Computed values

gallium arsenide in #194
functional: PBE+D3(BJ)
cell volume: 75.99 Å³
number of atoms in the cell: 4

Sc2Sn3N4 in P3m1
functional: r2SCAN+rVV10
cell volume: 1264 Å³
number of formula units Z: 8
volume per atom: 17.56 Å³

Ba1 Ca1 Cu2 Zn2 in #164
functional: r2SCAN+SOC
cell volume: 138.6 Å³
number of formula units Z: 1

C1 Lu1 S3 Sc3 in #38
functional: r²SCAN
cell volume (Z = 2): 273.9 Å³

Co8 Sm3 Sn4 in #186
functional: PBE
cell volume (Z = 2): 525.3 Å³

Hf2 O8 Ti1 W1 in #6
functional: PBEsol
cell volume: 139.4 Å³
number of formula units Z: 1

KBaY(BO3)2 in R3m
functional: r²SCAN
cell volume (hexagonal axes): 453.4 Å³
number of formula units Z: 3
volume per atom: 13.74 Å³

technetium hexafluoride in #162
functional: LDA
cell volume (7 atoms): 78.39 Å³
volume per atom: 11.20 Å³

Ca1 Cu2 Sn2 Zr1 in #160
functional: PBE
cell volume (hexagonal axes, 18 atoms): 392.5 Å³
volume per atom: 21.80 Å³

I5 P1 Rb2 in #107
functional: PBEsol+D3(BJ)
cell volume: 632.8 Å³
number of formula units Z: 2

C5 Ge3 Pb2 Si6 in #156
functional: rev-vdW-DF2
cell volume (Z = 1): 254.8 Å³

Al1 In1 Nb1 Zr1 in #99
functional: r²SCAN
cell volume: 76.96 Å³
number of formula units Z: 1